First-principles data

Task: estimate the LDA result for TiRhLiO₄ in Imma.
Answer: volume of the conventional unit cell 280.6 Å³ and number of atoms in the cell 28

Q: What does MACE-MPA-0 (machine-learned potential) give for Hf3V2In in Cmmm?
A: The cell volume (12 atoms) is 230.4 Å³ and the volume per atom is 19.20 Å³.

Q: What does r2SCAN+rVV10 give for SnWS₄ in Pmmn?
A: The unit-cell volume (12 atoms) is 251.5 Å³.

Task: estimate the r²SCAN result for Cu₄Mg₄As₃P in I4mm.
Answer: unit cell volume 385.2 Å³ and number of formula units Z 2

Task: estimate the HSEsol result for Ga₂Rh₃V in P4/mmm.
Answer: volume of the conventional unit cell 78.35 Å³ and number of formula units Z 1

Q: What does PBEsol give for ZnSc2GeN4 in I-42m?
A: The unit cell volume is 204.5 Å³, the number of formula units Z is 2 and the volume per atom is 12.78 Å³.

Task: estimate the PBEsol result for Be₂B₆O₁₁ in P-1.
Answer: volume of the unit cell 2164 Å³ and number of atoms in the cell 304

Q: What does r²SCAN give for L21 SnTiPd₂?
A: The cell volume (16 atoms) is 264.8 Å³.

Q: What does r²SCAN give for Au₂LuLi in Fm-3m?
A: The volume of the unit cell (16 atoms) is 302.2 Å³.

Task: estimate the r²SCAN result for Al₂MgO₄ in Pc.
Answer: unit cell volume 171.2 Å³ and number of formula units Z 2

Q: What does r²SCAN give for Nb₂Cs₂O₃N₂ in C2/m?
A: The unit cell volume (18 atoms) is 347.0 Å³.

Task: estimate the HSE06 result for V₂HgO₆ in Amm2.
Answer: unit-cell volume (18 atoms) 318.6 Å³

Q: What does SevenNet-0 (machine-learned potential) give for Sc₂O₂Se in P-3m1?
A: The volume of the unit cell is 73.08 Å³ and the number of atoms in the cell is 5.

Task: estimate the MACE-MPA-0 (machine-learned potential) result for ZrCu₂SiO₆ in R3.
Answer: cell volume (hexagonal axes) 330.0 Å³ and number of formula units Z 3

Task: estimate the r²SCAN result for Mg5SeS4 in R3m.
Answer: conventional cell volume (hexagonal axes, 30 atoms) 546.9 Å³

Task: estimate the PET-MAD-S 1.6 (machine-learned potential) result for AsGa₄AlN₆ in P3m1.
Answer: unit cell volume (12 atoms) 142.6 Å³

Q: What does PET-OMat-S (machine-learned potential) give for VCrCsCl₆ in P312?
A: The volume of the conventional unit cell is 275.1 Å³ and the number of atoms in the cell is 9.

Task: estimate the PET-MAD-S 1.6 (machine-learned potential) result for Ag₅FBr₄ in I4/mmm.
Answer: unit cell volume 476.4 Å³ and number of atoms in the cell 20

Task: estimate the r²SCAN result for RhNiP in Pnma.
Answer: volume of the unit cell 141.5 Å³, number of atoms in the cell 12 and volume per atom 11.79 Å³

Q: What does PBEsol give for AlGa₃N₄ in C2/m?
A: The cell volume V is 292.4 Å³ and the number of formula units Z is 4.

Task: estimate the r²SCAN result for Zn₃LaN₃ in P6₃/mmc.
Answer: volume of the conventional unit cell (14 atoms) 186.3 Å³ and volume per atom 13.31 Å³

Task: estimate the r2SCANh result for PbSO3 in P21/m.
Answer: unit cell volume (Z = 2) 146.6 Å³

Q: What does PBEsol give for HfNb2Si2C5 in R3m?
A: The unit cell volume (hexagonal axes) is 384.9 Å³, the number of atoms in the cell is 30 and the volume per atom is 12.83 Å³.

Q: What does r²SCAN give for Ce5Ru3Al2 in P1?
A: The unit cell volume (Z = 2) is 464.4 Å³.